First-principles data

compound, symmetry, theory, remark, net magnetic moment [μB per formula unit]
LaFeSi, P4/nmm, GGA-PBEsol, -, 0.00
CaIBr (calcium bromide iodide), Imma, r²SCAN+rVV10, -, 0.00
Li2ReNi3O8, R-3m, r²SCAN, another spin order may be lower, 5.00
K3U2PuS6, C2/m, r²SCAN+rVV10, -, 11.00
MoMnFeZn, F-43m, r²SCAN, doubtful; another spin order may be lower, 5.17
Mg3Sc4Rh, P4/mmm, optB88-vdW, doubtful, 0.00
MgIn3Te4, Pm-3m, r²SCAN+rVV10, -, 0.00
Zr2Ti2Fe2As3, Imm2, GGA-PBEsol, another spin order may be lower, 2.39